Calculated properties

| compound | symmetry | case | theory | remark | result |
|---|---|---|---|---|---|
| Cd6SSe2Te3 | Pm, No. 6 | - | Stillinger-Weber (force field) | - | volume 30.2 Å³/atom |
| TiCoNiGa | F-43m | - | r²SCAN | - | colour CIELAB (L*) 77; colour CIELAB (a*) 4; colour CIELAB (b*) 8; colour CIELAB (C*) 9 |
| SrO3 | Aea2, No. 41 | Cl replacing O (ClO), site 8b at 0.12 0.14 0.62 | r2SCAN with HSE06 band edges | further charges may be stable | emission width at 300 K (electron capture at charge 0) 0.78 eV |
| ErCrO4 | I41/a | - | r2SCAN+U | - | bulk over shear modulus 2.54; longitudinal sound speed 6.08 km/s; transverse sound speed 3.09 km/s; mean sound speed 3.46 km/s; Debye temperature 458 K; minimum lattice thermal conductivity 1.3 W/(m K) |
| CaPt2Sb2 | P21/m, No. 11 | - | r²SCAN | - | states at Fermi level with spin-orbit coupling 0.37 per eV per atom |
| Ti2CuBe3 | P63/mmc, No. 194 | (11-22) facet | r²SCAN | - | surface energy 2.35 J/m2 |
| PuHgInSb | Pmmm | - | r2SCAN+rVV10 | - | magnetic moment 0.00 μB/atom |
| Sc2O2Se | P-3m1, No. 164 | - | r²SCAN | - | formation energy -3.22 eV/atom |